First-principles data

Q: What does r2SCAN meta-GGA give for Nb$_{4}$NiGa intermetallic (P4/mcc, no. 124)?
A: The ω$_{p}$ is 2.45 eV, the square root of the mean-square Fermi velocity is 2.21 ×10⁵ m/s, the bulk resistivity × electron mean free path is 20.4 ×10⁻¹⁶ Ω m², the lowest plasma frequency ω$_{p}$ is 2.20 eV, the maximum plasma energy ħω_p is 2.89 eV and the ρλ along the most favorable axis is 15.8 ×10⁻¹⁶ Ω m².